Simulation summary

r²SCAN with spin–orbit coupling run on BiTeCl (P63mc), holes (remark: The undoped crystal's own electrons and holes change the coefficient by 10 μV/K or more up to 10¹⁸ per cm³ at 600 K and up to 10¹⁹ at 900 K, and the second set's often at heavier doping and lower temperature too. Those values, of which some even have their sign reversed, hang on the gap, and on giving electrons and holes the same relaxation time. r2SCAN usually makes a gap too narrow. HSE06 gives these bands a gap of 0.78 eV) finished: maximum power factor divided by relaxation time at room temperature = 2.4 ×10¹⁰ W/(m K² s), maximum power factor divided by relaxation time at 600 K = 9.2 ×10¹⁰ W/(m K² s), maximum power factor divided by relaxation time at 900 K = 19 ×10¹⁰ W/(m K² s)
HSE06 with spin–orbit coupling run on intermetallic LaMgGa (P-62m), holes finished: maximum power factor divided by relaxation time at room temperature = 9.1 ×10¹⁰ W/(m K² s), maximum power factor divided by relaxation time at 600 K = 21 ×10¹⁰ W/(m K² s), maximum power factor divided by relaxation time at 900 K = 23 ×10¹⁰ W/(m K² s)
HSE06 with spin–orbit coupling run on sodium silver arsenide (Na2AgAs) (Cmcm), holes finished: maximum power factor divided by relaxation time at room temperature = 14 ×10¹⁰ W/(m K² s), maximum power factor divided by relaxation time at 600 K = 37 ×10¹⁰ W/(m K² s), maximum power factor divided by relaxation time at 900 K = 68 ×10¹⁰ W/(m K² s)
HSE06 with spin–orbit coupling run on TiAs2O7 (C2/c), holes finished: maximum power factor divided by relaxation time at room temperature = 8.5 ×10¹⁰ W/(m K² s), maximum power factor divided by relaxation time at 600 K = 13 ×10¹⁰ W/(m K² s)
HSE06 with spin–orbit coupling run on potassium gold tin sulfide (K2Au2SnS4) (P-1), negative charge carriers (e⁻) finished: maximum power factor divided by relaxation time at room temperature = 3.2 ×10¹⁰ W/(m K² s), maximum power factor divided by relaxation time at 600 K = 8.8 ×10¹⁰ W/(m K² s), maximum power factor divided by relaxation time at 900 K = 14 ×10¹⁰ W/(m K² s)
HSE06 with spin–orbit coupling run on strontium palladium zirconium oxide (Sr2PdZrO6) (P21/c), holes finished: maximum power factor divided by relaxation time at room temperature = 21 ×10¹⁰ W/(m K² s), maximum power factor divided by relaxation time at 600 K = 38 ×10¹⁰ W/(m K² s), maximum power factor divided by relaxation time at 900 K = 43 ×10¹⁰ W/(m K² s)
r²SCAN with spin–orbit coupling run on rock-salt NaCl (Fm-3m), holes finished: maximum power factor divided by relaxation time at room temperature = 15 ×10¹⁰ W/(m K² s), maximum power factor divided by relaxation time at 600 K = 43 ×10¹⁰ W/(m K² s), maximum power factor divided by relaxation time at 900 K = 62 ×10¹⁰ W/(m K² s)
HSE06 with spin–orbit coupling run on Ag2GeTeS2 (Imm2), negative charge carriers (e⁻) finished: (S²σ/τ)_max at room temperature subject to abs(S) ≥ 100 μV/K = 9.1 ×10¹⁰ W/(m K² s)
HSE06 with spin–orbit coupling run on silver zinc indium telluride (AgZnInTe3) (Cm), negative charge carriers (e⁻) finished: (S²σ/τ)_max at room temperature subject to abs(S) ≥ 100 μV/K = 1.2 ×10¹⁰ W/(m K² s), (S²σ/τ)_max at T = 600 K subject to abs(S) ≥ 100 μV/K = 3.7 ×10¹⁰ W/(m K² s)
HSE06 with spin–orbit coupling run on BaSrCu2S2F2 (P4mm), holes finished: maximum power factor divided by relaxation time at room temperature = 17 ×10¹⁰ W/(m K² s), maximum power factor divided by relaxation time at 600 K = 30 ×10¹⁰ W/(m K² s), maximum power factor divided by relaxation time at 900 K = 40 ×10¹⁰ W/(m K² s)
r²SCAN with spin–orbit coupling run on potassium magnesium chloride (P4/mbm), negative charge carriers (e⁻) finished: maximum power factor divided by relaxation time at room temperature = 2.7 ×10¹⁰ W/(m K² s), maximum power factor divided by relaxation time at 600 K = 7.4 ×10¹⁰ W/(m K² s), maximum power factor divided by relaxation time at 900 K = 13 ×10¹⁰ W/(m K² s)
r²SCAN with spin–orbit coupling run on MgTi2O2(PO4)2 (P21/c), electrons (remark: The electrons are so heavy that they may hop rather than move in bands, which the calculation assumes) finished: maximum power factor divided by relaxation time at room temperature = 6.1 ×10¹⁰ W/(m K² s), maximum power factor divided by relaxation time at 600 K = 7.1 ×10¹⁰ W/(m K² s), maximum power factor divided by relaxation time at 900 K = 7.2 ×10¹⁰ W/(m K² s)
r²SCAN with spin–orbit coupling run on Ge2SeS (Pmc21), holes (remark: The undoped crystal's own electrons and holes change the coefficient by 10 μV/K or more up to 10¹⁸ per cm³ at 900 K, and the second set's often at heavier doping and lower temperature too. Those values hang on the gap, and on giving electrons and holes the same relaxation time. r2SCAN usually makes a gap too narrow. HSE06 gives these bands a gap of 1.51 eV) finished: maximum power factor divided by relaxation time at room temperature = 13 ×10¹⁰ W/(m K² s), maximum power factor divided by relaxation time at 600 K = 35 ×10¹⁰ W/(m K² s), maximum power factor divided by relaxation time at 900 K = 57 ×10¹⁰ W/(m K² s)
r²SCAN with spin–orbit coupling run on MgZnSi2As4 (I-4), holes finished: (S²σ/τ)_max at room temperature subject to abs(S) ≥ 100 μV/K = 9.2 ×10¹⁰ W/(m K² s), (S²σ/τ)_max at T = 600 K subject to abs(S) ≥ 100 μV/K = 36 ×10¹⁰ W/(m K² s)
HSE06 with spin–orbit coupling run on BiP3O9 (P21/c), holes finished: maximum power factor divided by relaxation time at room temperature = 6.5 ×10¹⁰ W/(m K² s), maximum power factor divided by relaxation time at 600 K = 11 ×10¹⁰ W/(m K² s), maximum power factor divided by relaxation time at 900 K = 12 ×10¹⁰ W/(m K² s)
r²SCAN with spin–orbit coupling run on intermetallic LiSrBi (Pnma), negative charge carriers (e⁻) (remark: The undoped crystal's own electrons and holes change the coefficient by 10 μV/K or more up to 10¹⁸ per cm³ at 600 K and up to 10¹⁹ at 900 K, and the second set's often at heavier doping and lower temperature too. Those values hang on the gap, and on giving electrons and holes the same relaxation time. r2SCAN usually makes a gap too narrow) finished: (S²σ/τ)_max at room temperature subject to abs(S) ≥ 100 μV/K = 11 ×10¹⁰ W/(m K² s)
r²SCAN with spin–orbit coupling run on K2CdCr2O8·2H2O (P-1), negative charge carriers (e⁻) finished: maximum power factor divided by relaxation time at room temperature = 8.6 ×10¹⁰ W/(m K² s), maximum power factor divided by relaxation time at 600 K = 9.5 ×10¹⁰ W/(m K² s), maximum power factor divided by relaxation time at 900 K = 8.8 ×10¹⁰ W/(m K² s)
r²SCAN with spin–orbit coupling run on hafnium titanium platinum antimonide (HfTi2Pt4Sb4) (I-42m), negative charge carriers (e⁻) (remark: The undoped crystal's own electrons and holes change the coefficient by 10 μV/K or more up to 10¹⁹ per cm³ at 900 K, and the second set's often at heavier doping and lower temperature too. Those values hang on the gap, and on giving electrons and holes the same relaxation time. HSE06 gives these bands a gap of 1.36 eV) finished: maximum power factor divided by relaxation time at room temperature = 8.8 ×10¹⁰ W/(m K² s), maximum power factor divided by relaxation time at 600 K = 24 ×10¹⁰ W/(m K² s), maximum power factor divided by relaxation time at 900 K = 34 ×10¹⁰ W/(m K² s)
HSE06 with spin–orbit coupling run on low-cristobalite aluminum phosphate (C2221), holes finished: maximum power factor divided by relaxation time at room temperature = 12 ×10¹⁰ W/(m K² s), maximum power factor divided by relaxation time at 600 K = 27 ×10¹⁰ W/(m K² s), maximum power factor divided by relaxation time at 900 K = 31 ×10¹⁰ W/(m K² s)
HSE06 with spin–orbit coupling run on beta-Sr2GeN2, negative charge carriers (e⁻) finished: maximum power factor divided by relaxation time at room temperature = 6.8 ×10¹⁰ W/(m K² s), maximum power factor divided by relaxation time at 600 K = 15 ×10¹⁰ W/(m K² s), maximum power factor divided by relaxation time at 900 K = 24 ×10¹⁰ W/(m K² s)
r²SCAN with spin–orbit coupling run on Sn7GeO16 (Immm), holes finished: maximum power factor divided by relaxation time at room temperature = 4.9 ×10¹⁰ W/(m K² s), maximum power factor divided by relaxation time at 600 K = 11 ×10¹⁰ W/(m K² s), maximum power factor divided by relaxation time at 900 K = 15 ×10¹⁰ W/(m K² s)
r²SCAN with spin–orbit coupling run on barium indium oxide (Ba4In6O13) (Iba2), holes (remark: The undoped crystal's own electrons and holes change the coefficient by 10 μV/K or more up to 10¹⁸ per cm³ at 900 K, and the second set's often at heavier doping and lower temperature too. Those values hang on the gap, and on giving electrons and holes the same relaxation time. r2SCAN usually makes a gap too narrow. HSE06 gives these bands a gap of 1.65 eV) finished: maximum power factor divided by relaxation time at room temperature = 5.6 ×10¹⁰ W/(m K² s), maximum power factor divided by relaxation time at 600 K = 11 ×10¹⁰ W/(m K² s), maximum power factor divided by relaxation time at 900 K = 15 ×10¹⁰ W/(m K² s)
HSE06 with spin–orbit coupling run on Ba2Si (Pnma), electrons finished: maximum power factor divided by relaxation time at room temperature = 2.3 ×10¹⁰ W/(m K² s)
HSE06 with spin–orbit coupling run on ScInSe2 (R3m), electrons finished: (S²σ/τ)_max at room temperature subject to abs(S) ≥ 100 μV/K = 14 ×10¹⁰ W/(m K² s)